FeSi4P4 in P1, triclinic | HSE06 hybrid DFT | volume of the conventional unit cell (Z = 1): 141.7 Å³